DFT results

| Compound | Space group | Case | experiment | Method | Remark | Result |
|---|---|---|---|---|---|---|
| Pa₂CaS₆ | P-31m | - | - | HSE06 hybrid DFT | - | theoretical direct band gap 2.87 eV; theoretical band gap with SOC 2.65 eV; theoretical minimum vertical band gap in the presence of SOC 2.68 eV |
| MnLi₂GeO₄ | Pmn2₁ | - | - | r2SCAN+U | - | 3d orbital population per Mn atom (occupied states) 5.2; normalized first moment of the occupied Mn 3d projected density of states about the VBM -1.92 eV; 4s orbital population per Ge atom (occupied states) 0.5; normalized first moment of the occupied Ge 4s projected density of states about the VBM -7.36 eV; 4p orbital population per Ge atom (occupied states) 1.0; normalized first moment of the occupied Ge 4p projected density of states about the VBM -4.64 eV |
| CuMgAs | P4/nmm | - | - | r2SCAN meta-GGA | - | effective mass of electrons in the (001) plane 0.43 m_0; electron mass parallel to the c-axis 0.34 m_0 |
| Bi₂Pd₄Ca₃ (110) | C2/m | d_slab = 8.4 Å | - | DFT (PBEsol) | - | work function 3.57 eV |
| SnGaCa₂N₃ | P4/nmm | - | - | r2SCAN meta-GGA | - | ΔHf -0.54 eV atom⁻¹ |
| AgAuSr (110) | Pnma | d_slab = 4.0 Å | - | DFT (PBEsol) | - | specific surface energy 0.85 J/m^2 |
| ScSi2TaO8 | I-4 | neutral Ta-on-Si antisite (site 1 of 2), 24-atom cell, from the pure elements | - | MACE-MPA-0 (machine-learned potential) | - | formation enthalpy -0.28 eV |
| Au₃Sr₂Sb | Fmmm | 121Sb Mössbauer parameters | - | r2SCAN meta-GGA | - | δIS (Sb, rel. to InSb) 0.53 mm/s; Sb Mössbauer quadrupole coupling constant e²qQ 7.65 mm/s; electric field gradient Vzz at Sb -17.5 ×10²¹ V/m²; EFG asymmetry (Sb) 0.03 |
| Y8CoCu2 | C2/m | - | - | r2SCAN meta-GGA | - | closest Y–Cu contact distance 2.74 angstrom; closest Y–Co contact distance 2.91 angstrom |
| As₂O₃ (11-20) | R3m | - | - | r2SCAN+rVV10 | - | E_vac − E_VBM 5.30 eV |
| Na₂HF₄ | P2/m | - | - | r2SCAN shifted to the HSE06 gap | - | n at 589 nm along the indicatrix axis 48° from the crystallographic c axis 1.27; n (E ∥ b, λ = 589 nm) 1.27; RI at 589 nm (vibration direction 27° from a) 1.61 |
| YMg₂Ge₂ | I4/mmm | - | - | WC | doubtful: it includes the strain energy of another functional's geometry | ΔHf -0.48 eV atom⁻¹ |
| Mg₂CuTeO₆ | P1 | - | - | r2SCAN+U | - | Néel point 3.9 K; mean-field ordering temperature 5.1 K; TCW 1.3 K; magnon bandwidth 3.6 meV; speed of the fastest magnons 1.0 km s⁻¹; lowest spin-wave speed c_min 0.48 km s⁻¹ |
| sillenite-type AlBi₁₂O₂₀ (301) | - | - | - | r2SCAN meta-GGA | perhaps lowered by a distortion | specific surface energy 0.43 J/m^2 |
| CsNiCl3-type CdCsBr₃ | - | interstitial Cd, Δμ at the growth limit of lowest defect ΔHf | - | r2SCAN+rVV10 with HSE06 band edges | further charges may be stable | E_f(q = +2, EF = E_VBM) -2.47 eV; E_f(q = +1, EF = E_VBM) -0.15 eV; E_f(q = 0, EF = E_VBM) 2.49 eV |
| GaFeHf₂ | P4/mmm | - | - | r2SCAN meta-GGA | - | 5d orbital population per Hf atom (occupied states) 3.1; EF-referenced center of mass of the occupied Hf 5d partial DOS -2.46 eV; 3d orbital population per Fe atom (occupied states) 6.8; EF-referenced center of mass of the occupied Fe 3d partial DOS -2.00 eV; 4s orbital population per Ga atom (occupied states) 1.1; EF-referenced center of mass of the occupied Ga 4s partial DOS -7.20 eV |
| Sn₃Co₂La₃ | C2/m | - | - | r2SCAN meta-GGA | - | single-crystal elastic constant C46 -4.0 GPa |
| BaAlF5 | P21/c | - | BaAlF5 (α, orthorhombic, P212121): density 4.53 g/cm³ (powder) | r2SCAN meta-GGA | - | modulus of elasticity in shear 23.5 GPa; Young's modulus 61.4 GPa; Poisson's ratio (μ) 0.30; calculated density 4.54 g/cm3; K 51.7 GPa; universal anisotropic index 0.31 |
| GaMn₈V₃ | P3m1 | - | - | r2SCAN meta-GGA | - | relative change in magnetic moment per unit volumetric strain, (dM/M)/(dV/V) 2.08; K 72.3 GPa |
| WSi | P2₁3 | +1.5% [111] uniaxial strain | - | PET-MAD-S 1.6 (machine-learned potential) | - | volume 14.3 Å³/atom |
| SrCd2P2 | P-3m1 | - | - | r2SCAN meta-GGA | - | 4d orbital population per Cd atom (occupied states) 10; normalized first moment of the occupied Cd 4d projected density of states about the VBM -8.75 eV; 3p orbital population per P atom (occupied states) 4.8; normalized first moment of the occupied P 3p projected density of states about the VBM -2.24 eV |
| In₂HfTi₃ | P4/mmm | - | - | r2SCAN meta-GGA | - | DOS near EF (about ±0.2 eV) 0.850 states/eV per atom; ħω_p (directional average) 3.625 eV; unscreened plasma energy in the basal plane 4.102 eV; ρ0λ averaged over transport directions 13.75 10⁻¹⁶ Ω m²; bulk resistivity × MFP, basal plane 10.57 10⁻¹⁶ Ω m² |
| Y2O2(CN2) | P-3m1 | - | - | r2SCAN meta-GGA | - | centroid of the Y-projected phonon DOS 196 cm⁻¹; centroid of the C-projected phonon DOS 855 cm⁻¹; centroid of the O-projected phonon DOS 439 cm⁻¹; centroid of the N-projected phonon DOS 556 cm⁻¹ |
| AlGaInS₃ | Cm | - | - | HSE06+D3(BJ) | - | theoretical smallest direct gap 2.397 eV |